First-principles data

* CV2 (P-3m1, no. 164): hybrid DFT (HSE06) unit cell volume 31.45 Å³, number of atoms in the cell 3, volume per atom 10.48 Å³
* Sm2Ni3Si5 (Ibam, no. 72): DFT (PBE) unit cell volume (40 atoms) 620.0 Å³, volume per atom 15.50 Å³